Computed values

Crystal & Symmetry & Functional & Remark & Result \\
\hline
lithium actinium iodide LiAcI$_{4}$ & C2/m & r²SCAN+rVV10 & - & cell volume V (12 atoms) 503.3 Å³ \\
scandium tantalum indium arsenide ScTaInAs & Pmmn & PBEsol & - & cell volume V (8 atoms) 162.7 Å³ \\
Ba-Ca-Zn-Ga compound BaCa$_{2}$Zn$_{2}$Ga$_{2}$ & R-3m & PET-MAD-S 1.6 (machine-learned potential) & - & cell volume V (hexagonal axes) 563.5 Å³; number of atoms in the cell 21; volume per atom 26.83 Å³ \\
Y-Tc compound YTc$_{2}$ & Fd-3m & r²SCAN & - & cell volume V (Z = 8) 442.3 Å³ \\
Au5Al & R32 & PET-OMat-S (machine-learned potential) & - & cell volume V (hexagonal axes) 314.2 Å³; number of formula units Z 3 \\
scandium cobalt telluride Sc$_{6}$CoTe$_{2}$ & P-62m & PBEsol & - & cell volume V (9 atoms) 187.4 Å³ \\
titanium iron oxide TiFeO$_{3}$ & R-3c & PBEsol & not the ground state & cell volume V (hexagonal axes) 308.8 Å³; number of atoms in the cell 30; volume per atom 10.29 Å³ \\
lithium cadmium germanide Li$_{2}$CdGe & P-6m2 & SCAN & - & cell volume V (Z = 1) 73.77 Å³ \\